Calculated properties

We ran HSE06 on Al1 As1 S4 (I222, orthorhombic) and found that its calculated band gap is 2.86 eV.
We ran HSE06 on Be1 Cd1 Te4 Zn2 (R3m, rhombohedral) and found that its calculated band gap is 2.03 eV.